Calculated properties

According to DFT-r2SCAN, MgZnPb2As4 (I-4) has a D<sub>calc</sub> of 5.975 g/cm³, an average nearest-neighbor distance of 2.553 angstrom, a cell length a of 6.040 angstrom, a c lattice constant of 12.25 angstrom and a ⟨d<sub>NN</sub>⟩ (Pb site, 4-fold coordination) of 2.721 angstrom.